formula, symmetry, functional, mean atomic volume [Å^3/atom]
Al2ZrS5, "C2/m, no. 12", r2SCAN+rVV10, 19.1